Simulation summary

formula, symmetry, system, functional, remark, result
Th₂Ge, "I4/mcm, #140", "(101) face, 4.6 Å film", HSE, -, calculated band gap 0.00 eV
Y₂Ni₂O₇, "Fd3̄m, #227", at 300 K, r²SCAN+U, -, median free path (heat carriers) 84 nm; median speed (heat carriers) 4.1 km/s; median lifetime (heat carriers) 19 ps
"cubic YP(100)/tetragonal Rb₂HgO₂(001) interface, lattice match 2", -, -, r²SCAN+rVV10, -, shortest distance across 3.55 Å; interface dipole 1.23 eV
2H-tin disulfide, -, "substitutional Fe on the Sn site (Fe_Sn), in the growth that favours it most", r²SCAN+rVV10 with HSE06 band edges, further charges may be stable, formation energy with Fermi level at valence band top (charge +4) -1.52 eV; formation energy with Fermi level at valence band top (charge +3) -0.69 eV; formation energy with Fermi level at valence band top (charge +2) 0.11 eV; formation energy with Fermi level at valence band top (charge +1) 0.67 eV; formation energy with Fermi level at valence band top (charge 0) 1.17 eV; formation energy with Fermi level at valence band top (charge -1) 2.59 eV
Tl₂Ca₃Br₈, "C2/m, #12", -, r²SCAN+rVV10, -, electron density of states mass 0.68 m_e; effective density of conduction states at 300 K 1.4e+19 per cm³; distance to the next conduction band 0.18 eV; hole mass 2.2 m_e; hole density of states mass 3.4 m_e; effective density of valence states at 300 K 1.5e+20 per cm³
Na₂Li₂CaP₂, "R3̄m, #166", -, AK13, doubtful, hole mass (harmonic mean over directions) 0.695 m_e
cubic ScPd₃(100)/cubic Si(100) interface, -, -, r²SCAN+rVV10 with HSE06 band edges, this method failed a lab check: a barrier's change between two metals on one substrate, electron barrier 0.76 eV; hole barrier 0.35 eV
In2Al2PAs3, Pmm2, "Sn substituting for In (next to 4 As), 1 in 8", OFR2, -, calculated widest gap near the Fermi level 0.848 eV; calculated gap between filled and empty levels 0.000 eV